Calculated properties

[r²SCAN] A15 Nb3Sb: superconducting Tc for a Coulomb pseudopotential of 0.10 = 0.39 K, superconducting Tc for a Coulomb pseudopotential of 0.16 = 0.00 K
[r2SCAN+U] La1 Mn2 O12 Sr3 W2 (space group P1), T = 300 K: phonon frequency below which 50% of the heat is carried = 50 cm-1, phonon frequency below which 90% of the heat is carried = 140 cm-1
[r²SCAN] Au3 Ba1 Mg9 (space group C2/m): bulk resistivity times mean free path along the axis where the product is largest = 20.8 ×10⁻¹⁶ Ω m²
[r²SCAN] Bi2 F2 O9 Rb2 Se3 (space group Cm): elastic stiffness C44 = 29.8 GPa, elastic stiffness C55 = 17.7 GPa, elastic stiffness C66 = 8.8 GPa, elastic stiffness C15 = -2.7 GPa, elastic stiffness C25 = 1.1 GPa, elastic stiffness C35 = 10.4 GPa
[HSE06+BSE] As1 O6 Sr1 Ta1 (space group P312): EB of the lowest-lying direct exciton = 0.877 eV, n(589 nm) with excitonic effects = 2.001
[GGA-PBEsol] Al3 Fe2 Si1 (space group Fd-3m): average DOS within approximately ±0.4 eV of the Fermi level = 0.601 states/eV per atom
[r²SCAN] La2 Pt3 (space group Immm): DOS at EF with SOC = 0.55 per eV per atom, cohesive energy including spin-orbit coupling = 5.75 eV/atom
[r2SCAN+U shifted to the HSE06 gap] Tutton salt Cs2Mn(SO4)2·6H2O: refractive index n (λ → ∞) = 1.52, clamped-ion dielectric permittivity ε(∞) = 2.30, index of refraction at 589 nm = 1.53, long-wavelength birefringence = 0.011, Δn(589 nm) = 0.011, Abbe number (νd) = 77 [experiment: refractive index = 1.4966 (Tutton salt, single crystal, at 589.3 nm, middle principal value, 298 K, prism method), size of the birefringence = 0.0079 (monoclinic Tutton's salt, single crystal, at 589 nm)]
[r²SCAN] Ca2 Mg3 Zn1 (space group R-3m) (remark: metallic, and in good metals electrons carry most of the heat): κe (Wiedemann–Franz, 300 K) = 51 W/(m·K), B/G ratio = 1.50, vl = 5.28 km/s, transverse acoustic velocity = 3.14 km/s, average speed of sound = 3.48 km/s, Debye temperature (ΘD) = 350 K, κL,min = 0.73 W/(m·K)
[HSE] indium antimonate (space group Cmcm), lattice parameters set to InAsO4 values: min. optical phonon freq. at Γ (imag. as negative) = 98.88 cm-1
[r²SCAN] C1 F2 O3 Pb2 (space group Pbcn): energy offset between the first and second valence bands = 0.11 eV
[r2SCAN+rVV10] amorphous Si0.4Al0.31Ti0.19B0.1Ox (remark: a learned potential made the glass): κ_min (Cahill-Pohl, 300 K) = 1.1 W/(m·K), high-temperature minimum thermal conductivity (Cahill model) = 1.3 W/(m·K), longitudinal sound velocity = 6.02 km/s, shear wave velocity = 3.47 km/s